Y₆GeTe₅ (C2/m) by r2SCAN+rVV10 → Y 4d PDOS at EF (states/eV/Y atom) 0.78, Ge 4s PDOS at EF (states/eV/Ge atom) 0.004, Ge 4p PDOS at EF (states/eV/Ge atom) 0.058, Te 5s PDOS at EF (states/eV/Te atom) 0.005, Te 5p PDOS at EF (states/eV/Te atom) 0.069
BaSr₃In₄ (P4/mmm) by r²SCAN → Ba 5d PDOS at EF (states/eV/Ba atom) 0.38, Sr 4d PDOS at EF (states/eV/Sr atom) 0.33, In 5s PDOS at EF (states/eV/In atom) 0.048, In 5p PDOS at EF (states/eV/In atom) 0.48
Hf₄AlGeC₂ (P-6m2) by r²SCAN → Hf 5d PDOS at EF (states/eV/Hf atom) 0.52, Al 3p PDOS at EF (states/eV/Al atom) 0.16, Ge 4s PDOS at EF (states/eV/Ge atom) 0.021, Ge 4p PDOS at EF (states/eV/Ge atom) 0.27, C 2p PDOS at EF (states/eV/C atom) 0.050
Sc₅Hf₅Si₆ (Amm2) by r²SCAN → Sc 3d PDOS at EF (states/eV/Sc atom) 0.82, Hf 5d PDOS at EF (states/eV/Hf atom) 1.19, Si 3p PDOS at EF (states/eV/Si atom) 0.12
MnCu₅In₂ (P4/mmm) by r²SCAN → Mn 3d PDOS at EF (states/eV/Mn atom) 0.40, Cu 3d PDOS at EF (states/eV/Cu atom) 0.070, In 5s PDOS at EF (states/eV/In atom) 0.050, In 5p PDOS at EF (states/eV/In atom) 0.35
TbPd2Si2 (I4/mmm) by r²SCAN → Tb 5d PDOS at EF (states/eV/Tb atom) 0.57, Pd 4d PDOS at EF (states/eV/Pd atom) 0.31, Si 3p PDOS at EF (states/eV/Si atom) 0.31
NbMnP (Pnma) by r²SCAN → Nb 4d PDOS at EF (states/eV/Nb atom) 0.67, Mn 3d PDOS at EF (states/eV/Mn atom) 0.67, P 3p PDOS at EF (states/eV/P atom) 0.085
Y₄FeGa₆Ge₆ (Im-3m) by r²SCAN → Y 4d PDOS at EF (states/eV/Y atom) 0.34, Fe 3d PDOS at EF (states/eV/Fe atom) 0.73, Ga 4s PDOS at EF (states/eV/Ga atom) 0.065, Ga 4p PDOS at EF (states/eV/Ga atom) 0.16, Ge 4s PDOS at EF (states/eV/Ge atom) 0.053, Ge 4p PDOS at EF (states/eV/Ge atom) 0.22